DFT results

1. melt-quenched amorphous O₆₆.₆₇Hf₃₃.₃₃, Pb_Hf center: HSE06 hybrid DFT (remark: this method missed its lab check; a learned potential made the glass) site-to-site standard deviation of the vertical transition level (+1 → 0) relative to the valence band maximum 0.33 eV, site-to-site standard deviation of the vertical transition level (0 → -1) relative to the valence band maximum 0.26 eV, site-to-site standard deviation of the vertical transition level (-1 → 0) relative to the valence band maximum 0.32 eV, site-to-site standard deviation of the vertical transition level (-1 → -2) relative to the valence band maximum 0.14 eV, site-to-site standard deviation of the vertical transition level (-2 → -1) relative to the valence band maximum 0.51 eV
2. melt-quenched amorphous O₆₂.₅Al₂₅Hf₁₂.₅, Sb_Hf center: HSE06 hybrid DFT (remark: this method missed its lab check; a learned potential made the glass) site-to-site standard deviation of the vertical transition level (+1 → 0) relative to the valence band maximum 0.26 eV, site-to-site standard deviation of the vertical transition level (0 → +1) relative to the valence band maximum 0.50 eV, site-to-site standard deviation of the vertical transition level (0 → -1) relative to the valence band maximum 0.38 eV, site-to-site standard deviation of the vertical transition level (-1 → 0) relative to the valence band maximum 0.42 eV
3. hydrogenated amorphous silicon, with 10% H, Va_H center: HSE06 hybrid DFT (remark: this method missed its lab check in oxides; a learned potential made the glass; only 3 of 6 sites gave a value) site-to-site standard deviation of the vertical transition level (+1 → 0) relative to the valence band maximum 0.15 eV, site-to-site standard deviation of the vertical transition level (0 → +1) relative to the valence band maximum 0.35 eV
4. melt-quenched amorphous O₆₂.₅Al₂₅Si₁₂.₅, Nb_Al center: HSE06 hybrid DFT (remark: this method missed its lab check; a learned potential made the glass; HSE06 spreads holes too much in silica) site-to-site standard deviation of the vertical transition level (+2 → +1) relative to the valence band maximum 0.48 eV, site-to-site standard deviation of the vertical transition level (+1 → +2) relative to the valence band maximum 0.51 eV, site-to-site standard deviation of the vertical transition level (+1 → 0) relative to the valence band maximum 0.40 eV, site-to-site standard deviation of the vertical transition level (0 → +1) relative to the valence band maximum 0.48 eV, site-to-site standard deviation of the vertical transition level (-1 → 0) relative to the valence band maximum 0.55 eV
5. amorphous Hf2Si2O5N2, Zr on Hf's site: HSE06 hybrid DFT (remark: this method missed its lab check in oxides; a learned potential made the glass; only 2 of 6 sites gave a value) site-to-site standard deviation of the vertical transition level (+1 → 0) relative to the valence band maximum 0.12 eV
6. melt-quenched amorphous O₆₆.₆₇Ti₃₃.₃₃, Lu_Ti center: HSE06 hybrid DFT (remark: this method missed its lab check; a learned potential made the glass) site-to-site standard deviation of the vertical transition level (0 → -1) relative to the valence band maximum 0.35 eV
7. melt-quenched amorphous O₆₀In₄₀, C_O center: HSE06 hybrid DFT (remark: this method missed its lab check; a learned potential made the glass; only 3 of 6 sites gave a value) site-to-site standard deviation of the vertical transition level (0 → +1) relative to the valence band maximum 0.24 eV, site-to-site standard deviation of the vertical transition level (-1 → 0) relative to the valence band maximum 0.15 eV
8. melt-quenched amorphous O₆₀Sc₄₀, Va_O center: HSE06 hybrid DFT (remark: this method missed its lab check; a learned potential made the glass) site-to-site standard deviation of the vertical transition level (+2 → +1) relative to the valence band maximum 0.20 eV, site-to-site standard deviation of the vertical transition level (+1 → +2) relative to the valence band maximum 0.30 eV, site-to-site standard deviation of the vertical transition level (+1 → 0) relative to the valence band maximum 0.15 eV, site-to-site standard deviation of the vertical transition level (0 → +1) relative to the valence band maximum 0.27 eV, site-to-site standard deviation of the vertical transition level (-1 → 0) relative to the valence band maximum 0.11 eV, site-to-site standard deviation of the vertical transition level (-2 → -1) relative to the valence band maximum 0.20 eV